Q: What does MACE-MPA-0 (machine-learned potential) give for CoFe2Pd3 (Cm, no. 8)?
A: The unit cell volume is 166.3 Å³ and the number of formula units Z is 2.

Q: What does r2SCAN give for boron trioxide (Fdd2, no. 43)?
A: The unit-cell volume is 480.8 Å³ and the number of atoms in the cell is 40.

Task: estimate the r2SCAN result for lanthanum oxyfluoride (Pnma, no. 62).
Answer: volume of the conventional unit cell (Z = 4) 177.7 Å³

Task: estimate the SOGGA result for AuTiZr2 (P4/mmm, no. 123).
Answer: cell volume V (Z = 1) 76.85 Å³

Q: What does r2SCAN give for Co3Fe5 (Im-3m, no. 229)?
A: The unit cell volume is 182.6 Å³ and the number of atoms in the cell is 16.

Q: What does PBEsol give for CrMn3Nb2Ru6 (C2/m, no. 12)?
A: The unit-cell volume (24 atoms) is 331.2 Å³.

Q: What does r2SCAN give for CN5Nb3Zr3 (P4mm, no. 99)?
A: The unit cell volume (Z = 1) is 138.1 Å³.

Q: What does PBEsol give for Cd2Sn2S3Te (Cm)?
A: The cell volume V is 376.7 Å³ and the number of atoms in the cell is 16.